First-principles data

Formula, Symmetry, Theory, Result
cubic CaYPd6B, F-43m, DFT (r2SCAN), D_calc 8.99 g/cc; signed distance to the hull of all other phases (positive above) -25 meV atom⁻¹; atomisation energy per atom 4.91 eV/atom; density of states at the Fermi level 0.23 per eV per atom
tetragonal Rb5S4F, I4/mcm, r²SCAN+rVV10, D_calc 3.09 g/cc; atomisation energy per atom 3.17 eV/atom